DFT results

Task: estimate the r2SCAN meta-GGA result for LaAuGa3 (I4mm).
Answer: unit cell volume 205.4 Å³ and number of atoms in the cell 10

Q: What does DFT (PBEsol) give for the strontium zinc oxide Sr3ZnO (Pm-3m)?
A: The unit cell volume is 132.6 Å³ and the number of formula units Z is 1.

Task: estimate the HSE06 hybrid DFT result for PbAl4O8 (C2/m).
Answer: unit cell volume (Z = 2) 282.4 Å³ and volume per atom 10.86 Å³

Task: estimate the r2SCAN meta-GGA result for Zr2TeS (P-6m2).
Answer: volume of the conventional unit cell (4 atoms) 83.64 Å³

Task: estimate the DFT (PBE) result for α-cadmium indium selenide.
Answer: cell volume V (Z = 1) 212.2 Å³

Task: estimate the r2SCAN+SOC result for the W-Ru compound WRu3 (P63/mmc).
Answer: volume of the conventional unit cell 112.4 Å³ and number of atoms in the cell 8

Task: estimate the DFT (PBEsol) result for the cesium lead antimonide Cs3PbSb3 (Cm).
Answer: cell volume (Z = 2) 615.0 Å³

Q: What does r2SCAN+rVV10 give for AuGe3Te4 (Amm2)?
A: The cell volume V is 401.3 Å³ and the number of formula units Z is 2.

Q: What does DFT (PBEsol) give for the Co-Ni-Al compound Co2NiAl5 (R-3m)?
A: The volume of the unit cell (hexagonal axes) is 325.1 Å³, the number of formula units Z is 3 and the volume per atom is 13.54 Å³.

Q: What does PET-OMat-S (machine-learned potential) give for cubic caesium tin bromide (Pm-3m)?
A: The unit cell volume is 205.6 Å³ and the number of formula units Z is 1.

Q: What does r2SCAN meta-GGA give for Zr2Ir2AlGa3 (Cm)?
A: The volume of the conventional unit cell is 267.2 Å³ and the number of formula units Z is 2.

Task: estimate the r2SCAN+rVV10 result for the zinc gallium aluminum selenide ZnGaAlSe4 (I-4).
Answer: unit cell volume 332.5 Å³ and number of atoms in the cell 14